First-principles data

[r2SCAN+U] MnPd3O4 (P-43n): cell volume = 186.4 Å³, number of atoms in the cell = 16, volume per atom = 11.65 Å³
[DFT (r2SCAN)] Nb6Mo5Ga (Immm): unit cell volume (Z = 2) = 400.3 Å³
[PET-OMat-S (machine-learned potential)] RuPt3GeSi3 (Pm): volume of the conventional unit cell (Z = 1) = 122.3 Å³, volume per atom = 15.28 Å³
[r2SCAN+rVV10] Ba4SnAs4 (P42/nmc): conventional cell volume (Z = 2) = 629.6 Å³
[DFT-PBEsol] YScAl2N4 (P2/m): volume of the conventional unit cell = 84.34 Å³, number of formula units Z = 1
[DFT (r2SCAN)] BaSbSi (P-6m2): cell volume V (Z = 1) = 96.21 Å³
[r2SCAN+rVV10] K2SrTe2 (P-3m1): unit cell volume (5 atoms) = 200.3 Å³
[PET-OMAD-S (machine-learned potential)] In (I-43d): cell volume V = 308.4 Å³, number of atoms in the cell = 12
[hybrid DFT (HSE06)] SrO (P4_2/mnm): unit cell volume (Z = 4) = 180.5 Å³
[r2SCAN+rVV10] K5CuP2 (R-3m): unit cell volume (hexagonal axes, 24 atoms) = 679.0 Å³
[DFT-PBE] Ti5Si3 (P6_3/mcm): volume of the conventional unit cell (Z = 2) = 247.8 Å³
[DFT (r2SCAN)] YHfN2Cl (P3m1): volume of the conventional unit cell = 87.60 Å³, number of atoms in the cell = 5
[GFN1-xTB (tight binding)] Cu: cell volume V (4 atoms) = 55.87 Å³
[HSE06+D3] CdAu2HfO4 (P2/m): conventional cell volume = 117.8 Å³, number of atoms in the cell = 8
[DFT (LDA)] BaMg4Sn2Si (P4/mmm): cell volume (8 atoms) = 200.5 Å³
[DFT-PBEsol] ZnCd3O4 (P-43m): volume of the unit cell = 120.4 Å³, number of formula units Z = 1